## W5Sb4 (I4/m)
r²SCAN results
imaginary part of the interband dielectric function at 0.5 eV: 42
imaginary part of the interband dielectric function at 0.75 eV: 48
imaginary part of the interband dielectric function at 1 eV: 26
imaginary part of the interband dielectric function at 1.25 eV: 21
imaginary part of the interband dielectric function at 1.5 eV: 24
imaginary part of the interband dielectric function at 2 eV: 15

## Mg11Y3 (Immm)
r²SCAN results
imaginary part of the interband dielectric function at 3 eV: 9.5
imaginary part of the interband dielectric function at 5 eV: 2.5

## In (Fddd)
r²SCAN results
imaginary part of the interband dielectric function at 0.5 eV: 62
imaginary part of the interband dielectric function at 0.75 eV: 74
imaginary part of the interband dielectric function at 1 eV: 52
imaginary part of the interband dielectric function at 1.25 eV: 33
imaginary part of the interband dielectric function at 1.5 eV: 22
imaginary part of the interband dielectric function at 2 eV: 16

## GeScZn (P63/mmc)
r²SCAN results
imaginary part of the interband dielectric function at 3 eV: 15
imaginary part of the interband dielectric function at 5 eV: 11

## B2Mg2Ni5Zn (P4/mbm)
r²SCAN results
imaginary part of the interband dielectric function at 3 eV: 7.6
imaginary part of the interband dielectric function at 5 eV: 8.3

## CoGeNi2 (P4/mmm)
r²SCAN results
imaginary part of the interband dielectric function at 0.5 eV: 34
imaginary part of the interband dielectric function at 0.75 eV: 45
imaginary part of the interband dielectric function at 1 eV: 48
imaginary part of the interband dielectric function at 1.25 eV: 52
imaginary part of the interband dielectric function at 1.5 eV: 45
imaginary part of the interband dielectric function at 2 eV: 30

## GePt2 (I4/mmm)
r²SCAN results
imaginary part of the interband dielectric function at 0.5 eV: 32
imaginary part of the interband dielectric function at 0.75 eV: 18
imaginary part of the interband dielectric function at 1 eV: 12
imaginary part of the interband dielectric function at 1.25 eV: 14
imaginary part of the interband dielectric function at 1.5 eV: 17
imaginary part of the interband dielectric function at 2 eV: 15

## AlGa5Mg6 (Immm)
r²SCAN results
imaginary part of the interband dielectric function at 0.5 eV: 117
imaginary part of the interband dielectric function at 0.75 eV: 31
imaginary part of the interband dielectric function at 1 eV: 25
imaginary part of the interband dielectric function at 1.25 eV: 39
imaginary part of the interband dielectric function at 1.5 eV: 18
imaginary part of the interband dielectric function at 2 eV: 21

## Ca2PdSi (P21/m)
r²SCAN results
imaginary part of the interband dielectric function at 3 eV: 8.7
imaginary part of the interband dielectric function at 5 eV: 5.2

## CrHf2Rh (P4/mmm)
r²SCAN results
imaginary part of the interband dielectric function at 0.5 eV: 59
imaginary part of the interband dielectric function at 0.75 eV: 53
imaginary part of the interband dielectric function at 1 eV: 43
imaginary part of the interband dielectric function at 1.25 eV: 31
imaginary part of the interband dielectric function at 1.5 eV: 25
imaginary part of the interband dielectric function at 2 eV: 17

## CaCuBN (P4/nmm)
r²SCAN results
imaginary part of the interband dielectric function at 0.5 eV: 28
imaginary part of the interband dielectric function at 0.75 eV: 25
imaginary part of the interband dielectric function at 1 eV: 23
imaginary part of the interband dielectric function at 1.25 eV: 7.8
imaginary part of the interband dielectric function at 1.5 eV: 4.0
imaginary part of the interband dielectric function at 2 eV: 3.2

## GeSi2Sr5 (I4/mcm)
r²SCAN results
imaginary part of the interband dielectric function at 0.5 eV: 4.7
imaginary part of the interband dielectric function at 0.75 eV: 4.9
imaginary part of the interband dielectric function at 1 eV: 6.0
imaginary part of the interband dielectric function at 1.25 eV: 7.6
imaginary part of the interband dielectric function at 1.5 eV: 12
imaginary part of the interband dielectric function at 2 eV: 14

## Sc4PtGa12 (Im-3m)
r²SCAN results
imaginary part of the interband dielectric function at 3 eV: 19
imaginary part of the interband dielectric function at 5 eV: 11

## BiLa3 (Pm-3m)
r²SCAN+rVV10 results
imaginary part of the interband dielectric function at 3 eV: 10
imaginary part of the interband dielectric function at 5 eV: 8.1

## Sn3SrZn3 (R-3m)
r²SCAN results
imaginary part of the interband dielectric function at 3 eV: 18
imaginary part of the interband dielectric function at 5 eV: 4.6

## AgPd2Te6 (C2/m)
r²SCAN+rVV10 results
imaginary part of the interband dielectric function at 0.5 eV: 91
imaginary part of the interband dielectric function at 0.75 eV: 51
imaginary part of the interband dielectric function at 1 eV: 32
imaginary part of the interband dielectric function at 1.25 eV: 23
imaginary part of the interband dielectric function at 1.5 eV: 21
imaginary part of the interband dielectric function at 2 eV: 16

## P3Ta (Imm2)
r²SCAN results
imaginary part of the interband dielectric function at 0.5 eV: 24
imaginary part of the interband dielectric function at 0.75 eV: 14
imaginary part of the interband dielectric function at 1 eV: 14
imaginary part of the interband dielectric function at 1.25 eV: 13
imaginary part of the interband dielectric function at 1.5 eV: 14
imaginary part of the interband dielectric function at 2 eV: 11

## rock-salt HgTe (Fm-3m)
r²SCAN+rVV10 results
imaginary part of the interband dielectric function at 3 eV: 13
imaginary part of the interband dielectric function at 5 eV: 4.3

## Ga9Sr3Zn2 (Immm)
r²SCAN results
imaginary part of the interband dielectric function at 0.5 eV: 98
imaginary part of the interband dielectric function at 0.75 eV: 52
imaginary part of the interband dielectric function at 1 eV: 36
imaginary part of the interband dielectric function at 1.25 eV: 29
imaginary part of the interband dielectric function at 1.5 eV: 25
imaginary part of the interband dielectric function at 2 eV: 29

## Pd4Si4Y3 (Immm)
r²SCAN results
imaginary part of the interband dielectric function at 0.5 eV: 89
imaginary part of the interband dielectric function at 0.75 eV: 54
imaginary part of the interband dielectric function at 1 eV: 30
imaginary part of the interband dielectric function at 1.25 eV: 17
imaginary part of the interband dielectric function at 1.5 eV: 12
imaginary part of the interband dielectric function at 2 eV: 8.5

## ZrTi2W (P4/mmm)
r²SCAN results
imaginary part of the interband dielectric function at 0.5 eV: 66
imaginary part of the interband dielectric function at 0.75 eV: 50
imaginary part of the interband dielectric function at 1 eV: 34
imaginary part of the interband dielectric function at 1.25 eV: 28
imaginary part of the interband dielectric function at 1.5 eV: 29
imaginary part of the interband dielectric function at 2 eV: 19

## BTiW (Fmmm)
r²SCAN results
imaginary part of the interband dielectric function at 0.5 eV: 42
imaginary part of the interband dielectric function at 0.75 eV: 32
imaginary part of the interband dielectric function at 1 eV: 31
imaginary part of the interband dielectric function at 1.25 eV: 28
imaginary part of the interband dielectric function at 1.5 eV: 24
imaginary part of the interband dielectric function at 2 eV: 24

## STl (R-3m)
r²SCAN+rVV10 results
imaginary part of the interband dielectric function at 0.5 eV: 0.53
imaginary part of the interband dielectric function at 0.75 eV: 0.65
imaginary part of the interband dielectric function at 1 eV: 2.7
imaginary part of the interband dielectric function at 1.25 eV: 11
imaginary part of the interband dielectric function at 1.5 eV: 19
imaginary part of the interband dielectric function at 2 eV: 8.0

## Ir7Si4Zr3 (C2/m)
r²SCAN results
imaginary part of the interband dielectric function at 3 eV: 18
imaginary part of the interband dielectric function at 5 eV: 9.9

## AlAuCaIn (Amm2)
r²SCAN results
imaginary part of the interband dielectric function at 3 eV: 15
imaginary part of the interband dielectric function at 5 eV: 4.5

## Ni2PtSb (P4/mmm)
r²SCAN results
imaginary part of the interband dielectric function at 3 eV: 13
imaginary part of the interband dielectric function at 5 eV: 9.7

## CPTiV (P-6m2)
r²SCAN results
imaginary part of the interband dielectric function at 3 eV: 14
imaginary part of the interband dielectric function at 5 eV: 13

## Cr2GaSe4 (Fd-3m)
r²SCAN results
imaginary part of the interband dielectric function at 0.5 eV: 20
imaginary part of the interband dielectric function at 0.75 eV: 9.9
imaginary part of the interband dielectric function at 1 eV: 9.4
imaginary part of the interband dielectric function at 1.25 eV: 3.3
imaginary part of the interband dielectric function at 1.5 eV: 2.8
imaginary part of the interband dielectric function at 2 eV: 5.0

## CuPd2Ta (Pmmn)
r²SCAN results
imaginary part of the interband dielectric function at 0.5 eV: 28
imaginary part of the interband dielectric function at 0.75 eV: 21
imaginary part of the interband dielectric function at 1 eV: 21
imaginary part of the interband dielectric function at 1.25 eV: 21
imaginary part of the interband dielectric function at 1.5 eV: 21
imaginary part of the interband dielectric function at 2 eV: 26

## CuHf2Rh (P4/mmm)
r²SCAN results
imaginary part of the interband dielectric function at 3 eV: 9.0
imaginary part of the interband dielectric function at 5 eV: 12

## YCuAl3 (Pnma)
r²SCAN results
imaginary part of the interband dielectric function at 3 eV: 21
imaginary part of the interband dielectric function at 5 eV: 7.1

## CuIrZn2 (Cmmm)
r²SCAN results
imaginary part of the interband dielectric function at 0.5 eV: 27
imaginary part of the interband dielectric function at 0.75 eV: 27
imaginary part of the interband dielectric function at 1 eV: 19
imaginary part of the interband dielectric function at 1.25 eV: 15
imaginary part of the interband dielectric function at 1.5 eV: 14
imaginary part of the interband dielectric function at 2 eV: 13